La3Bi5O12 in I-43m
functional: r²SCAN
largest Pockels coefficient: 3.28 pm/V
largest n3r: 33.4 pm/V
largest n3r over the permittivity along the field: 1.77 pm/V
refractive index: 2.168